When rhombohedral MgNi2O6Sb (R3) is calculated with r²SCAN+U, the energy above hull is 31 meV/atom, the states at Fermi level is 0.21 per eV per atom, the unenhanced Sommerfeld coefficient is 5.0 mJ/(mol K²), the density is 5.79 g/cm³ and the formation energy with spin-orbit coupling is -1.698 eV/atom.

We ran r2SCAN on tetragonal GaIn2Mg5 (I4/mmm) and found that its energy above hull is 47 meV/atom, its cohesive energy is 2.12 eV/atom, its states at Fermi level is 0.33 per eV per atom, its unenhanced Sommerfeld coefficient is 6.24 mJ/(mol K²) and its density is 4.07 g/cm³.

We ran r2SCAN on LiUS2 (R-3m) and found that its energy above hull is 41 meV/atom, its cohesive energy is 4.98 eV/atom, its states at Fermi level is 0.09 per eV per atom, its unenhanced Sommerfeld coefficient is 0.84 mJ/(mol K²), its density is 6.10 g/cm³ and its formation energy with spin-orbit coupling is -1.726 eV/atom.

We ran r2SCAN on Mg12Zn6Ga (R-3) and found that its energy above hull is 85 meV/atom, its cohesive energy is 1.71 eV/atom, its states at Fermi level is 0.34 per eV per atom, its unenhanced Sommerfeld coefficient is 15.2 mJ/(mol K²) and its density is 3.51 g/cm³.